Computed values

| compound | symmetry | method | volume of the unit cell [Å³] | number of formula units Z |
|---|---|---|---|---|
| Pd-Cu-Zn compound PdCuZn | I4mm | AM05 | 77.86 | 2 |